r2SCAN+rVV10 predicts that Sb2Te(0001) deposited on Bi2O2Se(103) (remark: this method failed a lab check: work of separation) has a work of separation of 0.432 J m⁻².
r2SCAN+rVV10 gives AlB2-type YSi2(10-11) deposited on cubic GeTe(100) (remark: this method failed a lab check: work of separation) a work of separation of 0.76 J m⁻².
r2SCAN+rVV10 gives P4mm PbTiO3(100) on Fm-3m CaS(100) a work of separation of 1.74 J m⁻², a shortest distance across the interface of 2.43 Å and a potential step due to the interface dipole of -0.280 eV.
r2SCAN+rVV10 predicts that Ia-3 Sc2O3(100) on P21 HfZrO4(001) [ferroelectric hafnia (100)] has a work of separation of 1.86 J m⁻², a shortest distance across the interface of 2.08 Å and a potential step due to the interface dipole of -0.339 eV.
r2SCAN+rVV10 predicts that Al(111) deposited on LiGa(110), lattice match 3 has a work of separation of 1.36 J m⁻², a shortest distance across the interface of 2.63 Å and a contact potential difference (CPD) of 0.0941 eV.
r2SCAN+rVV10 gives Cr3C(001) deposited on HfSe2(0001) (remark: this method failed a lab check: work of separation) a work of separation of 1.64 J m⁻².
r2SCAN+rVV10 gives P4/mmm TiAl(110) on F-43m ZnS(110) (remark: this method failed a lab check: work of separation) a work of separation of 1.39 J m⁻².
r2SCAN+rVV10 predicts that Ca3WO6(001) deposited on cubic GeTe(110) has a work of separation of 0.88 J m⁻², a shortest distance across the interface of 1.89 Å and a potential step due to the interface dipole of -2.44 eV.
r2SCAN+rVV10 gives a Fe(110)/wurtzite-structured BeO(10−10) stack (remark: this method failed a lab check: a work of adhesion's change between two substrates) a work of separation of 1.21 J m⁻², a work of adhesion (capped at twice the metal surface energy) of 1.21 J m⁻² and a contact angle (CA) of 125 deg. Experimentally, Fe on BeO has a work of adhesion of 0.97 J/m² (liquid metal, in He, sessile drop contact angle).
r2SCAN+rVV10 predicts that Ca(111) deposited on Cu(111), lattice match 3 has a work of separation of 2.37 J m⁻², a shortest distance across the interface of 2.65 Å and a contact potential difference (CPD) of -1.65 eV.
r2SCAN+rVV10 predicts that F-43m CdS(110) on R-3m Ba3P2O8(01-15) has a work of separation of 0.55 J m⁻², a shortest distance across the interface of 2.27 Å and a potential step due to the interface dipole of 0.96 eV.
r2SCAN+rVV10 predicts that CuGaS2(101) deposited on monoclinic HfZrO4(102) [ferroelectric hafnia (210)] has a work of separation of 1.11 J m⁻², a shortest distance across the interface of 1.92 Å and a potential step due to the interface dipole of 1.48 eV.
r2SCAN+rVV10 gives a CuZn(110)/scheelite-structured CaWO4(001) stack (remark: this method failed a lab check: a work of adhesion's change between two substrates) a work of separation of 0.43 J m⁻², a work of adhesion (capped at twice the metal surface energy) of 0.43 J m⁻² and a contact angle (CA) of 137 deg.
r2SCAN+rVV10 predicts that a Fe(110)/antifluorite-structured Li2O(111) stack (remark: this method failed a lab check: a work of adhesion's change between two substrates) has a work of separation of 0.850 J m⁻², a work of adhesion (capped at twice the metal surface energy) of 0.846 J m⁻² and a contact angle (CA) of 135 deg.
r2SCAN+rVV10 gives NbB(111) deposited on Hf2Te(001) a work of separation of 2.29 J m⁻², a shortest distance across the interface of 2.27 Å and a contact potential difference (CPD) of 0.82 eV.
r2SCAN+rVV10 gives Fm-3m Au(111) on Immm Li2PdO2(011) (remark: this method failed a lab check: work of separation) a work of separation of 0.903 J m⁻².
r2SCAN+rVV10 gives Ba3V2O8(01-12) deposited on CuInS2(110) a work of separation of 0.854 J m⁻², a shortest distance across the interface of 2.12 Å and a potential step due to the interface dipole of -1.89 eV.
r2SCAN+rVV10 predicts that Pt(100) deposited on In4Te3(010) (remark: this method failed a lab check: work of separation) has a work of separation of 2.42 J m⁻².
r2SCAN+rVV10 predicts that a Rh(111)/ThH2-structured Pt2Si(101) stack (remark: this method failed its lab check) has a work of separation of 3.40 J m⁻², a work of adhesion (capped at twice the metal surface energy) of 3.40 J m⁻² and a contact angle (CA) of 74 deg.
r2SCAN+rVV10 gives ZnTiO3(0001) deposited on Li2O(111) a work of separation of 1.30 J m⁻², a shortest distance across the interface of 1.92 Å and a potential step due to the interface dipole of 1.50 eV.
r2SCAN+rVV10 predicts that RbErS2(10-14) deposited on Ge(110) has a work of separation of 0.618 J m⁻², a shortest distance across the interface of 2.43 Å and a potential step due to the interface dipole of -1.82 eV.
r2SCAN+rVV10 predicts that an In(101)/Ta-terminated TaN(0001) (tungsten carbide type) stack has a work of separation of 3.03 J m⁻², a work of adhesion (capped at twice the metal surface energy) of 1.03 J m⁻², a contact angle (CA) of 0 deg and a vertical distance across the interface of 2.45 Å.
r2SCAN+rVV10 gives ZrSe2(0001) deposited on WSe2(0001) a work of separation of 0.290 J m⁻², a shortest distance across the interface of 3.55 Å and a potential step due to the interface dipole of 0.296 eV.
r2SCAN+rVV10 predicts that Au(110) deposited on cubic ZrO2(110) (remark: this method failed a lab check: work of separation) has a work of separation of 1.03 J m⁻².
r2SCAN+rVV10 predicts that ZnCr2O4(110) deposited on AlAs(110) has a work of separation of 1.91 J m⁻², a shortest distance across the interface of 1.81 Å and a potential step due to the interface dipole of -0.489 eV.
r2SCAN+rVV10 predicts that Mg3NF3(100) deposited on FeAs2(101) has a work of separation of 0.84 J m⁻², a shortest distance across the interface of 2.31 Å and a potential step due to the interface dipole of -1.33 eV.
r2SCAN+rVV10 gives Immm Ti3B4(001) on Fm-3m Na2Te(110), fit 2 (remark: this method failed a lab check: work of separation) a work of separation of 0.865 J m⁻².
r2SCAN+rVV10 gives Ti2AlC(0001) deposited on Hf5Si3(0001) a work of separation of 4.02 J m⁻², a shortest distance across the interface of 2.64 Å and a contact potential difference (CPD) of 0.535 eV.
r2SCAN+rVV10 predicts that I-42d AgAlS2(110) on I-42d MgSiAs2(110) has a work of separation of 1.51 J m⁻², a minimum film–substrate interatomic distance of 2.21 Å and an interface dipole barrier of 0.21 eV.
r2SCAN+rVV10 gives In(101) deposited on CaHI(001) (remark: this method failed a lab check: work of separation) a work of separation of 0.244 J m⁻².
r2SCAN+rVV10 gives Bi(01-12) deposited on monoclinic HfO2(11-1) (remark: this method failed a lab check: work of separation) a work of separation of 0.488 J m⁻².
r2SCAN+rVV10 gives ErMg(111) deposited on WSi2(110) a work of separation of 2.82 J m⁻², a shortest distance across the interface of 2.49 Å and a contact potential difference (CPD) of -1.52 eV.